When CuSbTeSe [P3m1] is calculated with HSE06+D3, the cell volume V is 99.08 Å³ and the number of atoms in the cell is 4.